Simulation summary

formula, symmetry, theory, volume of the unit cell [Å³], number of atoms in the cell, volume per atom [Å³]
4H-S₂Sn, "P6₃mc, No. 186", rev-vdW-DF2, 138.4, 6, 23.07